formula; symmetry; system; method; remark; result; observed
C4H4Cl2; P-1; -; MS-PBEl; -; hole eff. mass (directional harmonic avg.) 3.764 mₑ; -
BeHg3S4; No. 215; -; TASK; -; hole eff. mass (directional harmonic avg.) 0.889 mₑ; -
wurtzite cadmium(II) selenide; -; +2.4% uniaxial strain along [1-100], other dimensions held; mBJ; -; hole eff. mass (directional harmonic avg.) 0.446 mₑ; unstrained CdSe (P63mc): hole mass 0.6 m_e (density-of-states)
CsRbCdSnCl6; No. 146; -; vdW-DF3-opt2; -; hole eff. mass (directional harmonic avg.) 0.699 mₑ; -
Sn2TiSSe5; No. 156; -; revTPSS; -; hole eff. mass (directional harmonic avg.) 0.905 mₑ; -
YGeNO2; No. 24; -; HSE; doubtful; hole eff. mass (directional harmonic avg.) 1.406 mₑ; -
Fr2NaGaF6; No. 225; -; r²SCAN; doubtful; hole eff. mass (directional harmonic avg.) 3.088 mₑ; -
Pb3HgTe4; No. 6; -; TM; -; hole eff. mass (directional harmonic avg.) 0.349 mₑ; -
ordered Cd0.5Zn0.5Sn0.5Ge0.5O2; No. 6; -; optB88-vdW; -; hole eff. mass (directional harmonic avg.) 0.597 mₑ; -
C2Cl4N3P; Cmcm; -3% uniaxial strain along [001]; r2SCAN+D3(BJ); -; "hole eff. mass (directional harmonic avg.) 1.877 mₑ; strain energy per atom 2.054 meV per atom; uniaxial stress (+ tensile, − compressive) -1.288 GPa"; -
Na5AuBrCl3; No. 8; -; GGA-PBEsol; doubtful; hole eff. mass (directional harmonic avg.) 1.091 mₑ; -
carbon dioxide; No. 60; at 4.5 GPa; r2SCAN+D3(BJ)-ATM; doubtful; hole eff. mass (directional harmonic avg.) 2.183 mₑ; -
In2SnCl2Br2; No. 12; -; DFT-LDA; doubtful; hole eff. mass (directional harmonic avg.) 0.715 mₑ; -
SnHgTeSe; No. 8; -; mTASK; -; hole eff. mass (directional harmonic avg.) 0.637 mₑ; -
ordered ZrPtGe0.5Si0.5; No. 160; -; r²SCAN; -; hole eff. mass (directional harmonic avg.) 0.406 mₑ; -
AgGaCl4; I-4; -; DFT-LDA; doubtful: it relaxed to a cell whose proportions differ from the given one's by over 8%; hole eff. mass (directional harmonic avg.) 1.626 mₑ; -
ordered MgSn0.75Ge0.25As2; No. 1; +2% uniaxial strain along [001]; r²SCAN; -; "hole eff. mass (directional harmonic avg.) 0.238 mₑ; strain energy per atom 2.112 meV per atom; uniaxial stress (+ tensile, − compressive) 1.274 GPa"; -
Mg2LuSbO6; No. 146; -; BEEF-vdW; -; "hole eff. mass (directional harmonic avg.) 2.753 mₑ; Voigt–Reuss–Hill shear modulus 82.05 GPa; Hill Young's modulus E_H 206.5 GPa; elastic stiffness constant C11 263.6 GPa; elastic stiffness constant C12 102.3 GPa"; -
Cu3VSSe3; No. 160; -; TASK; -; hole eff. mass (directional harmonic avg.) 0.687 mₑ; -
C8H6N2S6; P21/c; at 1 GPa; r2SCAN+D3(BJ); -; hole eff. mass (directional harmonic avg.) 0.961 mₑ; -
Ca3In3Si2TaO14; No. 150; -; GGA-PBEsol; doubtful; hole eff. mass (directional harmonic avg.) 3.884 mₑ; -
AlPSiS; No. 156; free-standing 2D crystal, 3 layers; DFT-LDA; -; hole eff. mass (directional harmonic avg.) 4.424 mₑ; -
Pb2HgS2Te; No. 8; -; DFT-LDA; doubtful: the gap is so narrow that the bands may be inverted; hole eff. mass (directional harmonic avg.) 0.333 mₑ; -
Mg5S3SeTe; Imm2; -; GGA-PBEsol; doubtful; hole eff. mass (directional harmonic avg.) 0.635 mₑ; -
Zr2TiS3H3Br3; Cm; -; r2SCAN+D3(BJ); -; "hole eff. mass (directional harmonic avg.) 1.075 mₑ; max. Γ phonon freq. (computed cell) 1329 cm⁻¹; ZrSHBr–TiSHBr mixing energy (R3m endmembers as reference) 13.30 meV per atom"; -
Rb2ZrI6; No. 225; -; GGA-PBEsol; doubtful; hole eff. mass (directional harmonic avg.) 0.780 mₑ; -
YAl2Ga2N5; R3m; -; GGA-PBEsol; -; hole eff. mass (directional harmonic avg.) 0.710 mₑ; -
Mg2CdZn3O6; No. 156; -; DFT-LDA; -; hole eff. mass (directional harmonic avg.) 1.077 mₑ; -
CdSiSbAs; No. 24; -; r²SCAN; -; "hole eff. mass (directional harmonic avg.) 0.108 mₑ; Voigt–Reuss–Hill shear modulus 28.97 GPa; Hill Young's modulus E_H 74.54 GPa; Poisson's ratio ν_H in the Hill approximation 0.287; longitudinal wave velocity of the polycrystalline aggregate 4.330 km/s; S-wave velocity of the polycrystalline material 2.368 km/s"; -
aluminium tetraoxycarbide; No. 36; +2% biaxial strain in the (001) plane; HSE; doubtful; hole eff. mass (directional harmonic avg.) 2.184 mₑ; -
alpha-elemental boron; No. 166; +1.6% uniaxial strain along [11-20]; GGA-PBEsol; -; "hole eff. mass (directional harmonic avg.) 0.285 mₑ; strain energy per atom 1.964 meV per atom; uniaxial stress (+ tensile, − compressive) 6.354 GPa"; unstrained B (β-rhombohedral, R-3m): hole mass 1.8 m_e
CsRbKBi; No. 216; -; GGA-PBEsol; doubtful; hole eff. mass (directional harmonic avg.) 0.656 mₑ; -